First-principles data

When PtCuGaCd [#216] is calculated with GGA-PBEsol, the volume of the conventional unit cell is 242.0 Å³, the number of atoms in the cell is 16 and the volume per atom is 15.12 Å³.
We ran r²SCAN on Ti5RhSb2 [#140] and found that its cell volume is 572.2 Å³, its number of formula units Z is 4 and its volume per atom is 17.88 Å³.
We ran GGA-PBE on InSb [Pmmn] and found that its unit cell volume is 113.1 Å³, its number of atoms in the cell is 4 and its volume per atom is 28.27 Å³.
When Sr2ZrPt3Sb4 [P-4m2] is calculated with GGA-PBEsol, the cell volume (Z = 1) is 238.2 Å³.
We ran HISS on B11 TiAu and found that its volume of the unit cell (Z = 2) is 66.26 Å³.
When ScMnCu4 [#216] is calculated with r²SCAN, the conventional cell volume is 331.7 Å³, the number of formula units Z is 4 and the volume per atom is 13.82 Å³.
We ran r²SCAN on Zr2BC [#63] and found that its unit cell volume (Z = 4) is 216.0 Å³.
We ran GGA-PBE on CoAl2 [#139] and found that its volume of the unit cell (6 atoms) is 77.33 Å³.